First-principles data

We ran DFT (r2SCAN) on Ba9Ge4O (I4/m) and found that its shear modulus of elasticity is 15.4 GPa, its elastic modulus is 38.8 GPa, its Poisson's coefficient ν is 0.26, its ρ is 5.03 g cm⁻³, its bulk modulus is 26.3 GPa and its A^U is 0.15.